Computed values

Crystal & Symmetry & Functional & Remark & Result \\
\hline
ZnBeTe$_2$ & I$\bar{4}$2d, #122 & r2SCANh & - & unit cell volume 406.1 Å³; number of formula units Z 4 \\
O3-type sodium ferrite & - & CHGNet 0.3.0 (machine-learned potential) & not the ground state & unit cell volume (hexagonal axes, 12 atoms) 131.9 Å³; volume per atom 10.99 Å³ \\
chalcopyrite silver gallium diselenide & - & DFT-PBEsol & - & volume of the unit cell (16 atoms) 389.3 Å³; volume per atom 24.33 Å³ \\
YPd$_2$Sb & P6$_3$/mmc, #194 & DFT (r2SCAN) & - & volume of the conventional unit cell 161.8 Å³; number of atoms in the cell 8 \\
BiTh$_2$N$_2$ & I4/mmm, #139 & DFT-PBE & - & unit-cell volume (Z = 2) 235.3 Å³; volume per atom 23.53 Å³ \\
PtCoO$_2$ & R$\bar{3}$m, #166 & DFT-PBEsol & - & unit cell volume (hexagonal axes, 12 atoms) 121.0 Å³ \\
Sr4Cu4SOSe2F4 & I4mm & DFT-PBEsol & - & unit cell volume (Z = 2) 520.8 Å³ \\
Ba$_2$LaCu$_2$TaO$_9$ & P4/mmm, #123 & DFT (r2SCAN) & - & conventional cell volume (Z = 1) 189.5 Å³; volume per atom 12.63 Å³ \\
ZrV$_2$O$_6$Cl$_2$ & P$\bar{3}$m1, #164 & DFT (r2SCAN) & - & unit cell volume 198.8 Å³; number of formula units Z 1; volume per atom 18.07 Å³ \\
Na$_4$BaAs$_2$Se & I4/mcm, #140 & r2SCAN+rVV10 & - & cell volume V (Z = 4) 867.2 Å³ \\
Mg4SSeTe2 & Cm & SevenNet-0 (machine-learned potential) & - & unit-cell volume 469.6 Å³; number of formula units Z 2 \\
MgO (magnesium monoxide) & Pm$\bar{3}$n, #223 & PET-OMAD-S (machine-learned potential) & - & volume of the conventional unit cell (Z = 6) 175.2 Å³ \\
InP (indium monophosphide) & - & rev-vdW-DF2 & - & unit-cell volume 208.1 Å³; number of atoms in the cell 8 \\
Pt$_5$InSi & P4/mmm, #123 & DFT-PBEsol & - & volume of the conventional unit cell 109.7 Å³; number of formula units Z 1 \\
Na3BiO4 & I-42m & MACE-MPA-0 (machine-learned potential) & - & unit cell volume 284.9 Å³; number of formula units Z 2 \\
LiNbO3-type nickel titanium oxide & - & PET-OMat-S (machine-learned potential) & not the ground state & unit cell volume (hexagonal axes) 311.6 Å³; number of formula units Z 6 \\
Si$_2$N$_2$O (disilicon dinitride oxide) & Cmc2$_1$, #36 & SevenNet-0 (machine-learned potential) & - & unit cell volume 243.6 Å³; number of atoms in the cell 20; volume per atom 12.18 Å³ \\
SrAlGaB2O7 & R3 & optB88-vdW & - & volume of the conventional unit cell (hexagonal axes, Z = 3) 523.5 Å³ \\
KVPO$_4$·H$_2$O & Pmn2$_1$, #31 & r2SCAN+U & - & conventional cell volume (Z = 2) 224.0 Å³ \\
Ba2NiRhBi4 & Amm2 & r2SCAN+rVV10 & - & cell volume V (16 atoms) 463.8 Å³ \\
AgIn$_2$PS$_2$ & I$\bar{4}$m2, #119 & PBEsol+D3(BJ) & - & volume of the conventional unit cell 284.0 Å³; number of atoms in the cell 12 \\
B4 magnesium selenide & - & revTPSS & - & unit cell volume 106.3 Å³; number of formula units Z 2 \\
alpha-Sn & Fd-3m & r2SCAN0 & - & unit-cell volume 275.1 Å³; number of atoms in the cell 8 \\
orthorhombic iron tetraboride & - & DFT-PBEsol & - & volume of the conventional unit cell (Z = 2) 70.38 Å³ \\
La$_2$BiAs & P4/mmm, #123 & DFT-PBEsol & - & unit-cell volume (4 atoms) 127.6 Å³; volume per atom 31.90 Å³ \\
CaGeS2 & Pmc21 & DFT (r2SCAN) & - & unit cell volume 169.3 Å³; number of atoms in the cell 8; volume per atom 21.16 Å³ \\
Ni$_3$GaB & R$\bar{3}$m, #166 & PET-OMat-S (machine-learned potential) & - & volume of the unit cell (hexagonal axes) 166.2 Å³; number of atoms in the cell 15 \\
YFeNiSi$_2$ & I$\bar{4}$m2, #119 & DFT (r2SCAN) & - & cell volume V (Z = 2) 150.8 Å³ \\
Gd$_6$FeSb$_2$ & P$\bar{6}$2m, #189 & DFT (r2SCAN) & - & unit cell volume 253.2 Å³; number of atoms in the cell 9; volume per atom 28.13 Å³ \\
RbBaH$_3$ & P4/nmm, #129 & DFT (r2SCAN) & - & unit cell volume (20 atoms) 436.4 Å³; volume per atom 21.82 Å³ \\
antiferrodistortive strontium titanium oxide & - & MACE-MPA-0 (machine-learned potential) & - & unit-cell volume (20 atoms) 245.0 Å³ \\
MgHgSiGeP$_4$ & I$\bar{4}$, #82 & DFT (r2SCAN) & - & unit-cell volume 345.3 Å³; number of formula units Z 2; volume per atom 21.58 Å³ \\